Computed values

F-43m CuCl(110) on I-42d CuInS2(110) | r2SCAN+rVV10 with HSE06 band edges | valence offset (film less substrate) 0.00833 eV | conduction offset (film less substrate) 1.18 eV